Simulation summary

DFT-LDA run on Sc2GaZn (space group Fm-3m, #225) finished: volume of the conventional unit cell (Z = 4) = 275.2 Å³
r²SCAN+rVV10 run on ZrZn2Ge (space group I4/mmm, #139) finished: volume of the conventional unit cell (8 atoms) = 136.6 Å³
DFT-LDA run on FeSnAl (space group I4mm, #107) finished: volume of the conventional unit cell (6 atoms) = 88.32 Å³
DFT (PBEsol) run on Sr2HfRuO6 (space group C2/m, #12) finished: volume of the conventional unit cell = 253.5 Å³, number of atoms in the cell = 20, volume per atom = 12.67 Å³
r²SCAN+rVV10 run on RbY4TaO9 (space group P21/m, #11) finished: volume of the conventional unit cell = 856.8 Å³, number of atoms in the cell = 60
DFT (r2SCAN) run on Pd4Zn3Al (space group I4/mmm, #139) finished: volume of the conventional unit cell (16 atoms) = 223.7 Å³
DFT (PBE) run on Ba2BiIrO6 (space group Fm-3m) finished: volume of the conventional unit cell (Z = 4) = 640.1 Å³
DFT (r2SCAN) run on ScNi2 (space group Fd-3m, #227) finished: volume of the conventional unit cell = 322.5 Å³, number of formula units Z = 8, volume per atom = 13.44 Å³